DFT results

compound & symmetry & functional & remark & ΔE_f [eV per atom] \\
\hline
PuH₂CP₂O₆ & C2/m & r²SCAN+U & - & -2.12 \\
YInGa₂N₄ & I4̄ & PBEsol & - & -0.61 \\
AgS & C2/c & r2SCAN & - & -0.04 \\
CsNa₂AuO₂ & Pnnm & r2SCAN & - & -1.18 \\
CsHg₂InSe₄ & I222 & r2SCAN & - & -0.71 \\
SrMg₄O₅ & Cmc2₁ & r2SCAN & - & -2.90 \\
Rb₃Br₂Cl & P3̄m1 & r²SCAN+rVV10 & - & -2.08 \\
Nb2W5C7 & P-6m2 & rVV10 & doubtful: it includes the strain energy of another functional's geometry & -0.13 \\
Cu2MgSiSe4 & Pmn21 & r²SCAN+rVV10 & - & -0.63 \\
Mn₆Si & R3̄m & LDA & - & -0.16 \\
MnFe₂Pd & I4̄m2 & r2SCAN & - & -0.02 \\
La₂Ga₃Al₅ & P4̄m2 & r2SCAN & - & -0.47 \\